At the PBEsol, harmonic level, LaPtSi3 [I4mm] shows a PBEsol first phonon gap edge ratio (upper/lower, 1 if gapless) of 1.05, an E_ZPE from PBEsol phonons of 39.4 meV atom⁻¹ and a phonon entropy at 298 K calculated with the PBEsol functional of 148.0 J/(mol K). According to PBEsol, harmonic, MgPd2Al [Fm-3m] (element: Pd) has a PBEsol first phonon gap edge ratio (upper/lower, 1 if gapless) of 1.51, an E_ZPE from PBEsol phonons of 34.9 meV atom⁻¹, a phonon entropy at 298 K calculated with the PBEsol functional of 126.4 J/(mol K), a constant-volume heat capacity at 298 K (PBEsol, harmonic approximation) of 92.0 J/(mol K), a normalized first moment of the Pd partial phonon DOS (PBEsol) of 113 cm⁻¹ and a single-axis r.m.s. vibration amplitude of palladium at 298 K calculated with the PBEsol functional of 0.085 angstrom. At the PBEsol, harmonic level, Lu2GeTe4 [Fd-3m] shows a PBEsol first phonon gap edge ratio (upper/lower, 1 if gapless) of 1, an E_ZPE from PBEsol phonons of 18.2 meV atom⁻¹ and a phonon entropy at 298 K calculated with the PBEsol functional of 333.2 J/(mol K). According to PBEsol, harmonic, HfNiSn half-Heusler (element: Sn) has a PBEsol first phonon gap edge ratio (upper/lower, 1 if gapless) of 1.09, an E_ZPE from PBEsol phonons of 30.6 meV atom⁻¹, a phonon entropy at 298 K calculated with the PBEsol functional of 99.3 J/(mol K), a constant-volume heat capacity at 298 K (PBEsol, harmonic approximation) of 70.5 J/(mol K), a normalized first moment of the Sn partial phonon DOS (PBEsol) of 154 cm⁻¹ and a single-axis r.m.s. vibration amplitude of tin at 298 K calculated with the PBEsol functional of 0.064 angstrom. At the PBEsol, harmonic level, La2O2(C4O4) [C2/m] shows a PBEsol first phonon gap edge ratio (upper/lower, 1 if gapless) of 1.2, an E_ZPE from PBEsol phonons of 99.5 meV atom⁻¹ and a phonon entropy at 298 K calculated with the PBEsol functional of 222 J/(mol K). According to PBEsol, harmonic, SrZrN2 [R-3m] has a PBEsol first phonon gap edge ratio (upper/lower, 1 if gapless) of 1, an E_ZPE from PBEsol phonons of 54.2 meV atom⁻¹ and a phonon entropy at 298 K calculated with the PBEsol functional of 90.4 J/(mol K). According to PBEsol, harmonic, CsAc2CuS4 [Cmcm] (element: Cu) has a PBEsol first phonon gap edge ratio (upper/lower, 1 if gapless) of 1.12, an E_ZPE from PBEsol phonons of 27.0 meV atom⁻¹, a phonon entropy at 298 K calculated with the PBEsol functional of 312.0 J/(mol K), a normalized first moment of the Cu partial phonon DOS (PBEsol) of 99 cm⁻¹, a mean force constant of Cu (PBEsol) of 45 N/m and a single-axis r.m.s. vibration amplitude of copper at 0 K calculated with the PBEsol functional of 0.0563 angstrom. At the PBEsol, harmonic level, RbK2Cd3Sb3 [P-62m] (element: K) shows a PBEsol first phonon gap edge ratio (upper/lower, 1 if gapless) of 1, an E_ZPE from PBEsol phonons of 16.3 meV atom⁻¹, a phonon entropy at 298 K calculated with the PBEsol functional of 452.7 J/(mol K), a normalized first moment of the K partial phonon DOS (PBEsol) of 81 cm⁻¹, a mean force constant of K (PBEsol) of 16 N/m and a single-axis r.m.s. vibration amplitude of potassium at 0 K calculated with the PBEsol functional of 0.0747 angstrom.